* Sr3PdAu2 (Cmmm): r²SCAN reflectance (450 nm) 43 %, reflectance (550 nm) 50 %, reflectance (633 nm) 53 %, reflectance (650 nm) 53 %
* Sr2Ca3Pt2 (C2/m): r²SCAN reflectance (450 nm) 39 %, reflectance (550 nm) 60 %, reflectance (633 nm) 58 %, reflectance (650 nm) 59 %